Calculated properties

Mg5Ga [P-6m2, hexagonal]; DFT (r2SCAN); colour CIELAB (L*): 95; colour CIELAB (a*): -1; colour CIELAB (b*): 1; colour CIELAB (C*): 1
Mg2Ta2FeCoIr2 [P-4m2]; DFT (r2SCAN); colour CIELAB (L*): 75; colour CIELAB (a*): 0.00; colour CIELAB (b*): -2; colour CIELAB (C*): 2
Ag7Ga2 [P-31m, trigonal]; DFT (r2SCAN); colour CIELAB (L*): 90; colour CIELAB (a*): 2; colour CIELAB (b*): 2; colour CIELAB (C*): 3
Ru3PtAl4 [Pmmm, orthorhombic]; DFT (r2SCAN); colour CIELAB (L*): 69; colour CIELAB (a*): -1; colour CIELAB (b*): -4; colour CIELAB (C*): 4